Computed values

## Bi2Pb7 (space group P-31m), -2.4% biaxial strain in the (0001) plane
r2SCAN meta-GGA results
remark: doubtful: the k-mesh, or the interpolation on it, may be too coarse
cell length a: 6.057 Å
c lattice constant: 8.673 Å
mean distance to the closest neighbouring atom: 3.493 Å
minimum first-shell distance around Pb: 3.491 Å
maximum first-shell Pb–neighbour separation r_max: 3.539 Å

## C10H12Br2CuN4O2 (space group P-1)
r²SCAN+rVV10 results
O quadrupolar coupling constant CQ (absolute value): 10.4 MHz
highest-frequency O NQR line: 2.95 MHz
electric field gradient (EFG) Vzz at bromine nuclei: 26.6 ×10²¹ V/m²
asymmetry parameter of the electric field gradient at Br: 0.35
Br quadrupolar coupling constant CQ (absolute value): 198 MHz
highest-frequency Br NQR line: 101 MHz